First-principles data

Compound	Space group	Functional	Result
YO2	P-1	DFT-HSE06	maximum absolute site-projected moment within O spheres 0.31 μB
Rb2ScTe3O12	R-3m	DFT-HSE06	maximum absolute site-projected moment within O spheres 0.12 μB
IrAlMnO6	P-31c	DFT-HSE06	maximum absolute site-projected moment within Mn spheres 2.96 μB; maximum absolute site-projected moment within Ir spheres 0.88 μB; maximum absolute site-projected moment within O spheres 0.17 μB
Pa2PI2	P-3m1	DFT-HSE06	maximum absolute site-projected moment within Pa spheres 0.89 μB
FeSrF4	I4/mcm	DFT-HSE06	maximum absolute site-projected moment within Fe spheres 3.46 μB
AuPbAg2Cl8	P2/m	DFT-HSE06	maximum absolute site-projected moment within Ag spheres 0.19 μB; maximum absolute site-projected moment within Cl spheres 0.17 μB
Rb2RhCl4F2	C2/m	DFT-HSE06	maximum absolute site-projected moment within Rh spheres 0.61 μB
UCoI6	P-1	DFT-HSE06	maximum absolute site-projected moment within Co spheres 2.65 μB; maximum absolute site-projected moment within U spheres 2.01 μB
O2Bi2F7	C2/m	DFT-HSE06	maximum absolute site-projected moment within O spheres 0.52 μB
Cu4LaSr2O8	Cmmm	DFT-HSE06	maximum absolute site-projected moment within Cu spheres 0.70 μB
CuRbCsF4	Cmcm	DFT-HSE06	maximum absolute site-projected moment within Cu spheres 0.82 μB
Co2AsP	P21/m	DFT-HSE06	maximum absolute site-projected moment within Co spheres 0.86 μB
PaMn2AgO6	R3	DFT-HSE06	maximum absolute site-projected moment within Mn spheres 4.08 μB
Ag2KCs3F9	P-3m1	DFT-HSE06	maximum absolute site-projected moment within Ag spheres 0.76 μB; maximum absolute site-projected moment within F spheres 0.20 μB
CuCr2PuO8	Cmmm	DFT-HSE06	maximum absolute site-projected moment within Pu spheres 2.37 μB; maximum absolute site-projected moment within Cr spheres 2.06 μB; maximum absolute site-projected moment within Cu spheres 0.77 μB; maximum absolute site-projected moment within O spheres 0.52 μB
Cu2TlCs2Cl7	I4/mmm	DFT-HSE06	maximum absolute site-projected moment within Cu spheres 0.69 μB